| Compound | Symmetry | Case | Functional | Surface formation energy [J/m2] |
|---|---|---|---|---|
| Nb11VB23H | P1 | (-214) surface | r2SCAN meta-GGA | 2.0 |
| IrNi5 | Amm2 | (010) surface plane, film 5.1 angstroms in thickness | PET-OMat-S (machine-learned potential) | 2.4 |